Simulation summary

* B_Si at the rough SiO2/Si(001) interface, 1.69×10¹⁴ per cm²: DFT-r2SCAN (remark: a nearly equal site gives another shift; energies inside the insulator are largely the cost of charging the slab; an idealized interface; this method failed its lab check) energy of an interstitial in bulk SiO2 relative to the main interface site 2.86 eV, energy for O-site substitution in the SiO2 interior with respect to the main interfacial site 2.81 eV
* sulfur impurity on the Si site at an abrupt Si(110)/SiO2 interface, 1.59×10¹⁴ per cm²: DFT-r2SCAN (remark: another sort of site lies lower; energies inside the oxide are probably several eV too high; an idealized interface; this method failed its lab check) energy for Si-site substitution in the SiO2 interior with respect to the main interfacial site 8.45 eV, energy for O-site substitution in the SiO2 interior with respect to the main interfacial site -0.81 eV